1. SrCaIrRh<sub>3</sub> (R3m): r²SCAN unit-cell volume (hexagonal axes, 18 atoms) 330.9 Å³
2. Ba<sub>2</sub>La<sub>2</sub>CuO<sub>3</sub>N<sub>2</sub> (Immm): r²SCAN unit-cell volume (20 atoms) 349.2 Å³